First-principles data

tetragonal molybdenum dioxide; r2SCAN+U+rVV10; unit cell volume (Z = 2) 68.88 Å³; volume per atom 11.48 Å³
NiRuMoW (Pmmm); PET-OMat-S (machine-learned potential); volume of the unit cell 56.17 Å³; number of formula units Z 1
Ni₄Ag₅ (I4/mmm); EAM (force field); unit-cell volume 263.6 Å³; number of atoms in the cell 18
AgYO₃ (P6₃cm); MACE-MPA-0 (machine-learned potential); cell volume V (Z = 6) 427.3 Å³; volume per atom 14.24 Å³
CuRuMo₂ (Fm3̄m); LDA; volume of the unit cell 221.2 Å³; number of formula units Z 4
Ni₃Pt (C2/m); SevenNet-0 (machine-learned potential); cell volume (Z = 4) 195.5 Å³; volume per atom 12.22 Å³
AgPdMg₄ (P4/mmm); r2SCAN; volume of the unit cell 110.5 Å³; number of atoms in the cell 6; volume per atom 18.42 Å³
RuNi₃Sr₂Ge₄ (C222); HSEsol; volume of the conventional unit cell (Z = 2) 349.8 Å³; volume per atom 17.49 Å³
ZrGe (zirconium monogermanide) (Pnma); PET-OMat-S (machine-learned potential); conventional cell volume (8 atoms) 152.6 Å³
Al₆NiPtTi₄ (Imm2); PBEsol; cell volume V 356.9 Å³; number of formula units Z 2
Sr₃(BO₃)₂ (strontium orthoborate) (Pnnm); r2SCAN; unit cell volume 319.9 Å³; number of atoms in the cell 22
Mo₅Zr (Cmmm); PET-OMAD-S (machine-learned potential); unit-cell volume 192.7 Å³; number of formula units Z 2; volume per atom 16.06 Å³